DFT results

When TiAl5 in P6322 is calculated with DFT-r2SCAN, the DOS at the Fermi level is 0.40 per eV per atom.
We ran r²SCAN+U+rVV10 on Mn3Cl7F in Cm and found that its DOS at the Fermi level is 0.063 per eV per atom.
We ran DFT-r2SCAN on BiRh5Mg6 in Immm and found that its DOS at the Fermi level is 0.30 per eV per atom.
We ran DFT-r2SCAN on AuPd2Sb in Fm-3m and found that its DOS at the Fermi level is 0.31 per eV per atom.
We ran r²SCAN+rVV10 on La8Sb3Te4S in R-3m and found that its DOS at the Fermi level is 0.47 per eV per atom.
We ran DFT-r2SCAN on Sc6Mn2Zn in Immm and found that its DOS at the Fermi level is 0.91 per eV per atom.
We ran DFT-r2SCAN on Pd3NiMg4 in R-3m and found that its DOS at the Fermi level is 0.48 per eV per atom.
When Sn2Ru2Sc in Pmmn is calculated with DFT-r2SCAN, the DOS at the Fermi level is 0.57 per eV per atom.
When ZrScCa2As4 in P2/m is calculated with DFT-r2SCAN, the DOS at the Fermi level is 0.29 per eV per atom.
We ran DFT-r2SCAN on Zn2Pd3Hf in P-3m1 and found that its DOS at the Fermi level is 0.46 per eV per atom.
We ran DFT-r2SCAN on GaAuMn in Immm and found that its DOS at the Fermi level is 0.25 per eV per atom.
We ran DFT-r2SCAN on CuThSi in P-6m2 and found that its DOS at the Fermi level is 0.60 per eV per atom.
When Pt4RuTa5 in P4/mmm is calculated with DFT-r2SCAN, the DOS at the Fermi level is 0.66 per eV per atom.
We ran DFT-r2SCAN on VTiGeC in P-3m1 and found that its DOS at the Fermi level is 0.36 per eV per atom.
When Ba2RhSn2 in C2/m is calculated with DFT-r2SCAN, the DOS at the Fermi level is 0.50 per eV per atom.
When Al2Ba3Ge3 in Cmcm is calculated with DFT-r2SCAN, the DOS at the Fermi level is 0.18 per eV per atom.
When Pt9Ho2Ge3 in C2/c is calculated with DFT-r2SCAN, the DOS at the Fermi level is 0.32 per eV per atom.
We ran DFT-r2SCAN on AlPd6 in R-3m and found that its DOS at the Fermi level is 0.82 per eV per atom.
When Pd12Y4Si in Im-3m is calculated with DFT-r2SCAN, the DOS at the Fermi level is 0.17 per eV per atom.
We ran r²SCAN+rVV10 on Ba4TeAt4 in C2/m and found that its DOS at the Fermi level is 0.48 per eV per atom.
We ran DFT-r2SCAN on TiAuS2 in R-3m and found that its DOS at the Fermi level is 0.40 per eV per atom.
We ran DFT-r2SCAN on Cu4HfSi2 in P42/mnm and found that its DOS at the Fermi level is 0.32 per eV per atom.
When Co3ZrB2 in P6/mmm is calculated with DFT-r2SCAN, the DOS at the Fermi level is 0.49 per eV per atom.
We ran DFT-r2SCAN on PtNi2 in C2/m and found that its DOS at the Fermi level is 1.01 per eV per atom.
We ran r²SCAN+rVV10 on ScBa3Te5 in P63/mcm and found that its DOS at the Fermi level is 0.15 per eV per atom.
We ran DFT-r2SCAN on In7Pt4Y3 in C2/m and found that its DOS at the Fermi level is 0.37 per eV per atom.
We ran DFT-r2SCAN on SnGa8In3 in P3m1 and found that its DOS at the Fermi level is 0.38 per eV per atom.
We ran DFT-r2SCAN on MoSi in Cmcm and found that its DOS at the Fermi level is 0.41 per eV per atom.
When YZnGa3 in C2 is calculated with DFT-r2SCAN, the DOS at the Fermi level is 0.22 per eV per atom.
When Fe2Mn13 in P-1 is calculated with DFT-r2SCAN, the DOS at the Fermi level is 0.56 per eV per atom.
We ran DFT-r2SCAN on Ni4Zr3As4 in Pm and found that its DOS at the Fermi level is 0.20 per eV per atom.
We ran DFT-r2SCAN on Zn4CuPt2Ba in R-3m and found that its DOS at the Fermi level is 0.53 per eV per atom.